CsF2 (space group I4/mmm, #139) / WC / volume per atom: 20.6 A^3/atom